First-principles data

compound & symmetry & method & result \\
\hline
RbSr$_{3}$Pt$_{8}$ & R3m & DFT-r2SCAN & volume of the unit cell (hexagonal axes) 721.8 Å³; number of atoms in the cell 36 \\
HfTiO4 & P4/nbm & DFT-PBE & volume of the unit cell 126.9 Å³; number of atoms in the cell 12 \\
NaGaOS & Cmcm & r²SCAN+rVV10 & volume of the unit cell 262.4 Å³; number of atoms in the cell 16 \\
SrMgSe2 & P4/mmm & DFT-PBEsol & volume of the unit cell 102.9 Å³; number of atoms in the cell 4; volume per atom 25.71 Å³ \\
Fe3Co4Ge2 & P-3m1 & DFT-r2SCAN & volume of the unit cell 104.2 Å³; number of atoms in the cell 9; volume per atom 11.58 Å³ \\
VCo$_{2}$Ni & R$\bar{3}$m & DFT-PBE & volume of the unit cell (hexagonal axes, 36 atoms) 394.6 Å³ \\
HfZrBr4Cl4 & P2 & DFT (LDA) & volume of the unit cell 273.8 Å³; number of formula units Z 1 \\
Ba$_{2}$GdB$_{16}$C$_{2}$ & P4/mmm & PBE+U & volume of the unit cell 217.1 Å³; number of atoms in the cell 21; volume per atom 10.34 Å³ \\